DFT results

compound & space group & case & theory & remark & result \\
\hline
V2Mn4Ga3 & P-3m1 & - & r2SCAN & - & bulk resistivity times mean free path along the axis where the product is largest 87.9 ×10⁻¹⁶ Ω m² \\
Mg$_4$PtAu & P4/mmm & - & r2SCAN & - & ⟨V$_{Bader}$⟩(Mg) 7.4 Å³; ⟨V$_{Bader}$⟩(Pt) 48.9 Å³; ⟨V$_{Bader}$⟩(Au) 47.4 Å³ \\
LaNiPdSnSb & P4/nmm & - & r2SCAN & - & zz component of the La electric-field-gradient tensor in its principal axis system 4.24 ×10²¹ V/m²; lanthanum electric field gradient (EFG) asymmetry parameter 0.00; La NQCC (absolute value) 21.1 MHz; highest-frequency La NQR line 4.52 MHz; zz component of the Ni electric-field-gradient tensor in its principal axis system -0.46 ×10²¹ V/m²; nickel electric field gradient (EFG) asymmetry parameter 0.00 \\
Hf$_2$CuSb$_3$(0 0 1) & P-4m2 & terminated by Sb over Hf & r2SCAN & - & work function 4.67 eV \\
C$_{16}$H$_{16}$N$_2$O$_3$ & P-1 & - & r²SCAN+rVV10 & - & electron effective mass for density of states calculations 6.8 m₀; 300 K effective density of conduction-band states N$_C$ 4.5e+20 per cm³; ΔE to next CB 0.04 eV; hole effective mass m$_p$* 8.1 m₀; valence-band density-of-states effective mass 6.0 m₀; effective density of states in the valence band at 300 K 3.7e+20 per cm³ \\
InGa$_2$Sn & Fm-3m & - & PBEsol & doubtful & density of states N(E) averaged over approximately E$_F$ ± 0.2 eV 0.384 states/eV per atom \\
LiZnSb & F-43m & - & HSE06 + spin-orbit coupling & - & 600 K intrinsic carrier concentration 4.3e+14 per cm³; 900 K intrinsic carrier concentration 4.1e+16 per cm³ \\
LiAg$_3$Ru$_2$O$_6$ & C2/m & - & r2SCAN & - & volume-normalized absorption cross section of a small nanosphere in water (400–700 nm) 9.1 μm²/μm³; volume-normalized absorption cross section of a small nanosphere in water (700–1350 nm) 3.7 μm²/μm³ \\
ReCo$_5$ & Pmmn & - & r2SCAN & - & formation energy 0.15 eV/atom \\
Ru2DyBa3O9 & No. 194 & - & r2SCAN & 4f levels left out & distance to the convex hull 0.0 meV per atom; crystal density 6.99 g/cm³; M$_{tot}$ (excl. 4f) 0.00 μB per formula unit \\
C10H17NO6 & P21 & - & r²SCAN+rVV10 & - & formation energy -0.44 eV/atom \\
CuGaTeSe & Cc & at 300 K & r²SCAN+rVV10 & - & median mean free path Λ of thermal energy carriers 140 nm; median v$_g$ (heat carriers) 2.2 km/s; median relaxation time of heat-carrying phonons 58 ps \\
Sc4Rh3Ag & P4/mmm & - & r2SCAN & - & formation energy -0.87 eV/atom \\
MgGe$_4$V$_8$O$_{16}$F$_8$ & P1 & - & r²SCAN+U & - & a-axis hole effective mass 30 m₀ \\
SrNi2Si & Pmmn & (010) surface, ending in Ni over SrSi & r2SCAN & - & tensile surface stress τ averaged over in-plane directions 0.9 N/m \\
molybdite (MoO$_3$) & - & - & r²SCAN+rVV10 & - & compression modulus 61 GPa \\
AlB2N3 & Cm & at 7.5 GPa & HSE06+BSE & - & binding energy of the first direct exciton 0.356 eV; excitation energy of the lowest-lying bright excitonic state 4.205 eV; index of refraction at 589 nm (excitons included) 2.308 \\
CoNiCuSn & Pm & 2 + 2 superlattice & PET-OMat-S (machine-learned potential) & - & compression modulus 145 GPa \\
K2MoO2S2 & C2/c & - & HSE06 & - & calculated smallest valence-to-conduction band separation at the same k-point 3.06 eV; calculated band gap with SOC 2.79 eV \\
amorphous Se$_{0.91}$In$_{0.09}$ & - & - & r²SCAN+rVV10 & a learned potential made the glass; this method failed its lab check; its conductivities tend to be low & thermal conductivity at 100 K from Allen-Feldman theory 0.126 W/mK; thermal conductivity at 150 K from Allen-Feldman theory 0.132 W/mK; thermal conductivity at 200 K from Allen-Feldman theory 0.134 W/mK; thermal conductivity at 250 K from Allen-Feldman theory 0.135 W/mK; thermal conductivity at 400 K from Allen-Feldman theory 0.137 W/mK; thermal conductivity at 500 K from Allen-Feldman theory 0.137 W/mK \\
PaOI$_2$ & R3m & at 300 K & r²SCAN+rVV10 & - & κ-weighted median phonon group velocity for transport along the least conductive direction 1.3 km/s; median heat-carrier lifetime in the least thermally conductive direction 56 ps \\
CrHfNbO6 & P42nm & - & r²SCAN+U & - & in-plane electron effective mass m*$_{ab}$ 1.8 m₀; electron effective mass along c 1.2 m₀ \\
AsF$_3$ & Ama2 & - & TASK & - & lowest photon energy hν with α ≥ 10 μm⁻¹ 7.348 eV; optical reflectivity at a wavelength of 589 nm 3.257 %; n(589 nm) 1.440; optical extinction coefficient at a wavelength of 589 nm 0.000; n(193 nm) 1.677; optical extinction coefficient at a wavelength of 193 nm 0.000 \\
Rb$_3$Mn$_2$Br$_7$ & I4/mmm & - & r²SCAN+U+rVV10 and HSE06 & - & electronic part of the relative permittivity (ε$_{el}$) 3.14; phonon contribution to the static permittivity 5.66; optical index n 1.77; birefringence Δn 0.030; below-bandgap Fresnel reflectance 0.077; α$_{el}$ 38.5 Å³ per formula unit \\